Simulation summary

r2SCAN meta-GGA predicts that orthorhombic Y$_{2}$Ir$_{2}$In [Immm, orthorhombic] (-3% biaxial strain in the (100) plane) (remark: without LO-TO splitting) has an ω$_{max}$(Γ) of 202 cm-1.

r2SCAN+rVV10 predicts that monoclinic C$_{8}$H$_{8}$O$_{2}$ [P2$_{1}$/c, monoclinic] has a closest H–O contact distance of 0.99 Å, a closest C–H contact distance of 1.08 Å, a closest C–O contact distance of 1.23 Å and a d$_{NN}$(C–C) of 1.38 Å.

HSE06 hybrid DFT predicts that rhombohedral Y$_{6}$AtO$_{12}$ [R-3, rhombohedral] has a largest sphere-integrated O moment magnitude of 0.14 Bohr magnetons.

r2SCAN meta-GGA gives rhombohedral Zr$_{4}$C$_{3}$N [R-3m, rhombohedral] an electric field gradient (EFG) V$_{zz}$ at nitrogen nuclei of -0.90 ×10²¹ V/m², a η$_{Q}$(N) of 0.00, a N quadrupolar coupling constant C$_{Q}$ (absolute value) of 0.443 MHz and a highest N NQR frequency of 0.332 MHz.